Calculations on Zr on Y's site in Y2Mo3O12 (space group Pba2) (site 4c at 0.19 0.5 0.47, in the growth that favours it most) with r2SCAN with HSE06 band edges (remark: further charges may be stable) yield a formation energy (EF = Eg/2) of -0.14 eV. Calculations on a Bi vacancy in bismuth scandate (space group Pnma, no. 62) (4c site at fractional coordinates (0.11, 0.25, 0.19), growth optimized for forming this defect) with r2SCAN with HSE06 band edges (remark: The perfect crystal gains by a distortion that a defect or a carrier set off in another calculation, so it is probably unstable at 0 K, and these numbers are for the undistorted form) yield a formation energy (EF = Eg/2) of 1.08 eV. With r2SCAN with HSE06 band edges, we obtain for a Cl substitutional on O in PbSb2O6-type calcium metaantimonate (space group P-31m, no. 162) (under the most favorable growth conditions for the defect) (remark: further charges may be stable) a formation energy (EF = Eg/2) of 1.16 eV. With r2SCAN with HSE06 band edges, we obtain for a C substitutional on O in antimony(III) sulfate (space group P21/c, no. 14) (Wyckoff 4e, fractional coordinates (0.16, 0.56, 0.4), defect formation energy minimized over allowed chemical potentials) (remark: further charges may be stable) a formation energy (EF = Eg/2) of 4.23 eV. Calculations on an O vacancy in orthorhombic arsenic(V) oxide (4a site at x = 0.1, y = 0.32, z = 0.54, in equilibrium with the competing phases the host would decompose into) with r2SCAN with HSE06 band edges yield a formation energy (EF = Eg/2) of 0.84 eV. Calculations on Fe on Pt's site in BaPtCl6 (space group C2/c) (in equilibrium with the phases into which the crystal would decompose) with r2SCAN+rVV10 with HSE06 band edges yield a formation energy (EF = Eg/2) of 1.14 eV. With r2SCAN with HSE06 band edges, we obtain for an As vacancy in beryllium arsenide BeAs2 (space group C2/c, no. 15) (Wyckoff 4e, fractional coordinates (0, 0.07, 0.25), defect formation energy minimized over allowed chemical potentials) (remark: further charges may be stable) a formation energy (EF = Eg/2) of 2.58 eV. With r2SCAN with HSE06 band edges, we obtain for a C substitutional on O in m-zirconium dioxide (Wyckoff 4e, fractional coordinates (0.43, 0.17, 0.66), defect formation energy minimized over allowed chemical potentials) (remark: further charges may be stable) a formation energy (EF = Eg/2) of 3.41 eV. Calculations on a Se vacancy in Ag1 Cd1 Cu1 Se4 Si1 (space group I-4, no. 82) (under the most favorable growth conditions for the defect) with r2SCAN with HSE06 band edges yield a formation energy (EF = Eg/2) of 1.76 eV. With r2SCAN with HSE06 band edges, we obtain for a Se vacancy in Ag2 Al2 S3 Se1 (space group C2, no. 5) (under the most favorable growth conditions for the defect) a formation energy (EF = Eg/2) of 2.28 eV. Calculations on a Te substitutional on Sb in hafnium zirconium platinum antimonide Hf2ZrPt4Sb4 (space group I-42m, no. 121) (4c site at fractional coordinates (0, 0.5, 0), growth optimized for forming this defect) with r2SCAN with HSE06 band edges (remark: further charges may be stable) yield a formation energy (EF = Eg/2) of 0.63 eV. With r2SCAN with HSE06 band edges, we obtain for a N substitutional on O in strontium oxide SrO3 (space group Aea2, no. 41) (4a site at x = 0, y = 0, z = 0.47, in equilibrium with the competing phases the host would decompose into) a formation energy (EF = Eg/2) of 2.12 eV.